Calculations on HfAsN (space group P4/nmm) with DFT-r2SCAN yield a cell volume (6 atoms) of 99.65 Å³.